* Co₂PtTe₆(112̄0) slab [P3̄1m, no. 162], 6.7 Å slab: PBEsol+DMFT electronic heat capacity coefficient γ 24.831 mJ/(mol K²)